La3BeAlS7 (P63) by r2SCAN => hole mass (in the ab plane) 1.8 m_e, hole mass (along c) 0.68 m_e
S4Br2O15 (P1) by r2SCAN+rVV10 => hole mass (along [10−1]) 7.6 m_e
K2IrAgH6 (P-3m1) by r2SCAN => hole mass (in the ab plane) 24 m_e, hole mass (along c) 8.3 m_e
Cs2CuBr5 (I4mm) by r2SCAN+rVV10 => hole mass (in the ab plane) 2.5 m_e, hole mass (along c) 1.5 m_e
C10H6CdN10O6 (C2/c) by r2SCAN+rVV10 => hole mass (along c) 1.9 m_e, hole mass (normal to the bc plane) 22 m_e
TlSrAlF6 (Imma) by r2SCAN => hole mass (along c) 2.0 m_e, hole mass (along b) 8.5 m_e, hole mass (along a) 9.1 m_e
BaZrBr6 (C2/m) by r2SCAN+rVV10 => hole mass (along b) 0.91 m_e, hole mass (at 18° from the normal to the ab plane) 3.3 m_e, hole mass (at 18° from a) 6.3 m_e
Rb8Bi2Se (Immm) by r2SCAN+rVV10 => hole mass (along a) 2.2 m_e, hole mass (along c) 2.8 m_e, hole mass (along b) 2.9 m_e